DFT results

| formula | symmetry | case | functional | result |
|---|---|---|---|---|
| cubic Co2GaGe | No. 225 | under biaxial strain of +4.5% in the (001) plane, other dimensions fixed | MACE-MPA-0 (machine-learned potential) | minimum optical phonon frequency ω_min at the Γ point (imaginary modes negative) 93.58 cm⁻¹ |
| tetragonal AgZn2GaSe4 | No. 82 | - | r²SCANh | computed smallest direct gap 1.61 eV; computed band gap in the presence of spin-orbit coupling 1.52 eV; density ρ 5.47 g/cm3; energy above the lowest-energy combination of other phases 21 meV/atom |